First-principles data

tetragonal Pb2ZnS3 in No. 139 by EV93 → average electron effective mass 0.25 m0
tetragonal Sc12PdIn3 in No. 123 by r²SCAN → number of interstitial electrons per formula unit 0.61
monoclinic Ti4V4Mo3 in No. 12 by r²SCAN → Fermi-level DOS projected onto Ti 3d orbitals (per eV per Ti atom) 1.08, Fermi-level DOS projected onto V 3d orbitals (per eV per V atom) 1.04, Fermi-level DOS projected onto Mo 4d orbitals (per eV per Mo atom) 0.47
monoclinic LaP2 in No. 9, p-type carriers by HSE06 + SOC → Seebeck coefficient α for a doping density of 1e+18/cm³ at 600 K 577 μV/K, Seebeck coefficient α for a doping density of 1e+19/cm³ at 600 K 381 μV/K, Seebeck coefficient α for a doping density of 1e+20/cm³ at 600 K 200 μV/K, Seebeck coefficient α for a doping density of 1e+21/cm³ at 600 K 73 μV/K
monoclinic Sr4AlNbO8 in No. 14, Ni substituting for Nb by r2SCAN with HSE06 band edges → E_ZPL (hole capture, initial charge -2) 2.56 eV, relaxation energy for hole capture in charge state -2 1.07 eV, mean phonon energy E_ph for capture of a hole by the -2 charge state 57 meV, Huang–Rhys factor (lower bound) for hole capture in the -2 charge state 18.9, classical hole capture barrier (q = -2) 0.51 eV, emission peak energy for radiative hole capture in charge state -2 1.49 eV
orthorhombic YCuHfS4 in No. 74, with the lattice vectors of ScCuHfS4 by HSE → calculated energy gap 0.75 eV
monoclinic NiGe in No. 12 by r²SCAN → formation enthalpy -0.22 eV per atom
tetragonal Fr3FeCl5 in No. 140 by r2SCAN+U+rVV10 → Bader partial charge averaged over Fr sites 0.88 e, Bader partial charge averaged over Fe sites 1.30 e, Bader partial charge averaged over Cl sites -0.79 e